{"formula": "CaPdPtSi2", "sg": "I-4m2", "xc": "DFT (r2SCAN)", "conventional cell volume [Å³]": 173.7, "number of formula units Z": 2, "volume per atom [Å³]": 17.37}
{"formula": "triclinic FrWCl7", "sg": "P-1", "xc": "DFT (r2SCAN)", "unit cell volume [Å³]": 2465, "number of formula units Z": 8}
{"formula": "Nb2GaC MAX phase", "sg": "P63/mmc", "xc": "DFT (PBEsol)", "unit-cell volume [Å³]": 113.2, "number of atoms in the cell": 8, "volume per atom [Å³]": 14.15}
{"formula": "monoclinic MgIn4Sn", "sg": "C2/c", "xc": "DFT (r2SCAN)", "unit cell volume (24 atoms) [Å³]": 615.4}